Simulation summary

| Crystal | Space group | Method | Net moment [μB/formula unit] |
|---|---|---|---|
| AgGa3V2O10 | #166 | r²SCAN+rVV10 | 0.00 |